Simulation summary

Compound  Symmetry  Case  Theory  Result
Rh2IrAl  I4/mmm  -  r2SCAN meta-GGA  nearest-neighbour Rh–Al distance 2.68 angstrom; nearest-neighbour Rh–Ir distance 2.68 angstrom
Ti3ON3  I-43m  (100) surface  r2SCAN meta-GGA  r2SCAN-calculated energy of nondissociative adsorption of CO2 -1.14 eV